Simulation summary

Task: estimate the r²SCAN result for fergusonite NbYO4 (C2/c).
Answer: unit cell volume 295.4 Å³ and number of atoms in the cell 24

Task: estimate the HSE03 result for tetragonal Zr2Sb (I4/mmm).
Answer: unit cell volume (Z = 4) 269.3 Å³

Task: estimate the LAK result for Ti2MoN3 (I4/mmm).
Answer: unit cell volume (12 atoms) 120.1 Å³ and volume per atom 10.01 Å³

Task: estimate the rSCAN result for trigonal GaInScN3 (P3m1).
Answer: unit cell volume 66.82 Å³ and number of atoms in the cell 6

Q: What does r2SCAN+rVV10 give for monoclinic Cd4SiAs2Te3 (C2)?
A: The unit cell volume is 597.6 Å³ and the number of formula units Z is 2.

Q: What does r²SCAN give for monoclinic Co2La4Mg3 (P2/m)?
A: The unit cell volume is 243.5 Å³ and the number of atoms in the cell is 9.

Task: estimate the r²SCAN result for In5Zr8N11 (P-3m1).
Answer: unit cell volume (Z = 1) 370.6 Å³

Task: estimate the PET-OMat-S (machine-learned potential) result for trigonal Sn6CuAu2In3 (P-3m1).
Answer: unit cell volume (12 atoms) 326.7 Å³ and volume per atom 27.23 Å³

Task: estimate the PET-OMat-S (machine-learned potential) result for Mg2Pb (Fm-3m).
Answer: unit cell volume 330.2 Å³ and number of formula units Z 4

Q: What does GGA-PBEsol give for tetragonal Al2Te3 (I41md)?
A: The unit cell volume is 690.6 Å³ and the number of formula units Z is 4.

Q: What does rSCAN give for NiRhAl2 (Fm-3m)?
A: The unit cell volume is 201.6 Å³ and the number of atoms in the cell is 16.

Task: estimate the EAM (force field) result for hexagonal Cu3Pd (P63/mmc).
Answer: unit cell volume 102.0 Å³, number of formula units Z 2 and volume per atom 12.76 Å³